Computed values

## In4AlPSb4 (space group Imm2)
SCAN+rVV10 results
electronic density of states near the Fermi level (within about 0.2 eV): 0.012 states/eV per atom

## orthorhombic SrHfO3(010)/cubic Fe(100) junction
r2SCAN+rVV10 results
remark: this method missed its lab check
out-of-plane ε∞ of the film: 4.09

## Li2HfO3 (lithium hafnate) (space group C2/c), magnesium at the lithium position (Mg_Li), site 4e at 0 0.24 0.25
r2SCAN with HSE06 band edges results
remark: further charges may be stable
luminescence band width at 300 K for capture of a hole by the defect with charge 0: 0.75 eV

## In3PO4 (space group P6_3), oxygen self-interstitial (O_i)
r2SCAN with HSE06 band edges results
remark: further charges may be stable
(-/0) CTL above the VBM: 0.53 eV
(-/0) CTL below the CBM: 0.65 eV
(2-/-) CTL above the VBM: 0.59 eV
(2-/-) CTL below the CBM: 0.60 eV

## SrBPO5 (strontium borophosphate) (space group P3_221), on the lattice of BaBPO5
hybrid DFT (HSE06) results
lowest photon energy hν with α ≥ 10 μm⁻¹: 8.774 eV
R(589 nm): 5.267 %
n at 589 nm: 1.596
extinction coefficient at 589 nm: 0.000
n at 193 nm: 1.727
extinction coefficient at 193 nm: 0.000

## Sr2Pd4Zn3Ge (space group P-4m2)
DFT (r2SCAN) results
ρλ along the worst axis: 35.6 ×10⁻¹⁶ Ω m²

## La2CuTiS5 (space group Cmc2_1), at 300 K
DFT (r2SCAN) results
lattice thermal conductivity along the a axis: 4.2 W/m-K
lattice thermal conductivity along the b axis: 2.0 W/m-K
lattice thermal conductivity along [001]: 2.6 W/m-K

## BaMg2Sb2 (space group P-3m1), electrons
HSE06 with spin–orbit coupling results
(S²σ/τ)_max at T = 300 K: 16 ×10¹⁰ W/(m K² s)
(S²σ/τ)_max at T = 600 K: 41 ×10¹⁰ W/(m K² s)
(S²σ/τ)_max at T = 900 K: 67 ×10¹⁰ W/(m K² s)

## MnPt2Se6 (space group P-31m)
DFT (r2SCAN) results
bulk modulus K: 26 GPa

## NiAgCu3 (space group R3m)
DFT-PBEsol results
speed of sound (shear waves, polycrystal): 2.445 km s⁻¹
Debye temperature from elastic constants: 354.3 K

## Al2O3–Ta interface
DFT (r2SCAN) results
remark: a learned potential made the glass
vacuum work function of the separated metal slab: 3.93 eV
unrelaxed W_sep: 3.14 J m⁻²

## Zr4FePt (space group I422)
DFT (r2SCAN) results
average partial charge on zirconium by Bader partitioning: 0.86 e
average partial charge on iron by Bader partitioning: -1.07 e
average partial charge on platinum by Bader partitioning: -2.36 e

## Hg4SSeTe2 (space group P-42m)
Stillinger-Weber (force field) results
cell volume per atom: 30.0 Å³ per atom

## Bi3OSe3 (space group P63/m), (10-12) surface
r2SCAN+rVV10 results
remark: perhaps lowered by a distortion
γ_surf: 0.39 J m⁻²

## cubic ZnAl2O4(111)/hexagonal Al5C3N(0001) junction
r2SCAN+rVV10 results
shortest nearest-neighbour distance across the interface: 1.90 Å

## Be2GeSiP4 (space group I-4), O on P's site
hybrid DFT (HSE06) results
(0/+) CTL above the VBM: 0.62 eV
(0/+) CTL below the CBM: 0.96 eV
(-/0) CTL above the VBM: 1.16 eV
(-/0) CTL below the CBM: 0.42 eV